First-principles data

[r²SCAN] beryllium hydride (Ibam, No. 72): conventional cell volume = 129.2 Å³, number of atoms in the cell = 12